r2SCAN run on Ni2Pd2Pt2Si3 [Amm2] finished: unit cell volume (Z = 2) = 243.0 Å³
HSE06 run on Co₃Nb₂Rh₃ [Fmmm, no. 69] finished: unit cell volume (Z = 4) = 415.2 Å³, volume per atom = 12.97 Å³
r2SCAN+rVV10 run on GeHTl [P3̄m1, no. 164] finished: unit cell volume (6 atoms) = 136.3 Å³
r2SCAN run on In₁₂Sn₃Zr₅ [I4/m, no. 87] finished: unit cell volume (Z = 2) = 896.0 Å³, volume per atom = 22.40 Å³
rev-vdW-DF2 run on AlPN2 [Pmma] finished: unit cell volume (Z = 2) = 93.83 Å³, volume per atom = 11.73 Å³
PBEsol run on KSbZn [F4̄3m, no. 216] finished: unit cell volume = 320.6 Å³, number of formula units Z = 4, volume per atom = 26.71 Å³
r2SCAN run on Sr2TiRuO6 [P4/mmm] finished: unit cell volume = 121.0 Å³, number of formula units Z = 1, volume per atom = 12.10 Å³
MACE-MPA-0 (machine-learned potential) run on PbCd2SSe2 [P3m1] finished: unit cell volume (6 atoms) = 148.2 Å³, volume per atom = 24.71 Å³
r2SCAN+rVV10 run on bismuth-V finished: unit cell volume (2 atoms) = 61.12 Å³
r2SCAN run on Au₉SrZn₂ [I4₁/amd, no. 141] finished: unit cell volume = 907.2 Å³, number of formula units Z = 4
r2SCAN+U run on Cl₅MnNa₂ [C2/m, no. 12] finished: unit cell volume (16 atoms) = 414.2 Å³, volume per atom = 25.89 Å³
PBEsol run on HfNiSi2 [Pmn21] finished: unit cell volume (Z = 2) = 110.3 Å³
r2SCAN+D4 run on La4FeSb2S10 [Pbcm] finished: unit cell volume = 1530 Å³, number of atoms in the cell = 68
r2SCAN run on Sc4N2O3 [C2/m] finished: unit cell volume = 224.9 Å³, number of formula units Z = 2, volume per atom = 12.49 Å³
SevenNet-l3i5 (machine-learned potential) run on TlPO3 [P-421c] finished: unit cell volume (Z = 8) = 698.1 Å³
r2SCAN run on CoHfLaSi [P4/nmm, no. 129] finished: unit cell volume = 185.1 Å³, number of atoms in the cell = 8, volume per atom = 23.14 Å³